First-principles data

[r2SCAN+rVV10] C10H15NO3 in P21: DOS effective mass md* of the conduction band = 8.3 m_0, effective density of states for electrons at T = 300 K = 6e+20 per cm³, energy separation between the two lowest conduction bands = 0.05 eV, hole effective mass mp* = 8.7 m_0, hole DOS mass mdh = 8.7 m_0, effective density of states in the valence band at 300 K = 6.5e+20 per cm³
[HSEsol] CuBC4N4 in P-43m: theoretical direct gap Eg,dir = 5.029 eV
[DFT-r2SCAN] MgZn4O5 in P3m1: hull distance = 22 meV per atom, cohesive energy per atom = 4.06 eV/atom, D_calc = 5.14 g cm⁻³
[rev-vdW-DF2] HfS3 in P21/m: D_calc = 5.60 g cm⁻³, formation energy ΔEcp relative to the most competing phases = -56 meV per atom [measured: density = 5.7 g/cm³]
[r2SCAN+rVV10] KCeUS4 in Imma: theoretical minimum direct band gap = 0.19 eV
[r2SCAN + spin-orbit coupling] rock-salt RbBr, free carriers (electrons): maximum power factor per unit relaxation time (PF/τ) at 300 K = 2.6 ×10¹⁰ W/(m K² s), maximum power factor per unit relaxation time (PF/τ) at 600 K = 7.1 ×10¹⁰ W/(m K² s), maximum power factor per unit relaxation time (PF/τ) at 900 K = 13 ×10¹⁰ W/(m K² s)
[DFT-r2SCAN] Zr2Zn16Al in R3m: per-atom electron population of the occupied Zr(4d) states = 3.8, mean energy of the filled zirconium 4d states measured from the Fermi level = -2.12 eV, per-atom electron population of the occupied Zn(3d) states = 10, mean energy of the filled zinc 3d states measured from the Fermi level = -8.19 eV, per-atom electron population of the occupied Al(3p) states = 3.5, mean energy of the filled aluminum 3p states measured from the Fermi level = -4.12 eV
[r2SCAN+rVV10] BaTcO4Br in C2/m: hull distance = 55 meV per atom, cohesive energy per atom = 5.17 eV/atom, D_calc = 3.89 g cm⁻³
[DFT-r2SCAN] CuAl2AsSe2 in I-4m2: magnetic moment = 0.00 μB/atom
[DFT-r2SCAN] BaCuIn6 in P4/mmm: mean atomic volume = 26.5 Å3/atom
[r2SCAN+U] RbCrF4 in C2/c: electron effective mass m* = 1.50 m_0
[r2SCAN+U] Ba2PuNbO6 in C2/m: ΔHf = -3.33 eV/atom
[r2SCAN+U] YMo3O6 in Ia-3: bulk modulus B0 = 174 GPa
[DFT-HSE06] Mg2MnN2 in C2/m: theoretical energy band gap = 0.67 eV
[DFT-PBEsol] Al3GaTiO8 in Cm: transverse acoustic velocity vT in polycrystalline form = 4.722 km s⁻¹, Debye temperature from elastic constants = 715.4 K
[r2SCAN+rVV10] SrIn2I8 in C2/m: D_calc = 4.46 g cm⁻³, formation energy ΔEcp relative to the most competing phases = 33 meV per atom, cohesive energy per atom = 2.66 eV/atom
[DFT-r2SCAN] Sc4TeSe3 in Pmmm: electric field gradient (EFG) Vzz at tellurium nuclei = -4.19 ×10²¹ V/m², asymmetry parameter of the electric field gradient at Te = 0.93
[DFT-r2SCAN] Mg4NiAu3 in P4/mmm: average QTAIM atomic volume of Mg = 5.6 Å3, average QTAIM atomic volume of Ni = 23.4 Å3, average QTAIM atomic volume of Au = 28.9 Å3
[DFT-r2SCAN] Sc5Ge2Bi in I4/mcm: ΔHf = -0.81 eV/atom
[DFT-r2SCAN] Mg2Pt2Zn3 in C2/m: elastic constant C11 = 176 GPa, elastic constant C12 = 96.5 GPa, elastic constant C13 = 70.0 GPa, elastic constant C22 = 166 GPa, elastic constant C23 = 115 GPa, elastic constant C33 = 176 GPa
[DFT-r2SCAN] Y3Mg2Cu7 in R-3m: average QTAIM atomic volume of Y = 16.7 Å3, average QTAIM atomic volume of Mg = 6.3 Å3, average QTAIM atomic volume of Cu = 20.3 Å3
[r2SCAN+rVV10] Ruddlesden-Popper Ca3Ti2O7(100) grown on orthorhombic Bi2GeO5(100): work of separation W_sep = 1.63 J/m^2, minimum interfacial distance = 2.20 Å, interface dipole Δ = -2.68 eV
[SCAN+rVV10] TaRhNi4 in F-43m, +1.5% biaxial strain in the (001) plane, other dimensions held: N(E) within ~0.2 eV of EF = 1.063 states/eV per atom
[DFT-r2SCAN] VRuAs in F-43m, hole trapped by its own lattice distortion (remark: no self-trapped carrier was found): self-trapping energy = 0.00 eV